- tetragonal Cs2Na2Mg4Sb3As (I4mm, tetragonal): PBEsol conventional cell volume 770.8 Å³, number of formula units Z 2
- triclinic C11H12Cl3N2O2PS (P-1, triclinic): r²SCAN+rVV10 conventional cell volume 742.4 Å³, number of formula units Z 2
- orthorhombic La3InTe6 (P21212, orthorhombic): r2SCAN conventional cell volume 1359 Å³, number of atoms in the cell 40, volume per atom 33.97 Å³
- Sn2Cr3S8 (C2/m): MACE-MPA-0 (machine-learned potential) conventional cell volume (Z = 2) 545.6 Å³
- BiTeF (P63mc): PET-MAD-S 1.6+D3(BJ) (machine-learned potential) conventional cell volume (6 atoms) 162.4 Å³
- orthorhombic Ti2IrPd5 (Pbam, orthorhombic): r2SCAN conventional cell volume 235.0 Å³, number of formula units Z 2, volume per atom 14.69 Å³
- inverse spinel magnesium gallium oxide (Imma, orthorhombic): GFN1-xTB (tight binding) conventional cell volume 297.0 Å³, number of formula units Z 4, volume per atom 10.61 Å³
- rhombohedral VFe4AlPb2 (R-3m, rhombohedral): PET-OMat-S (machine-learned potential) conventional cell volume (hexagonal axes) 339.7 Å³, number of atoms in the cell 24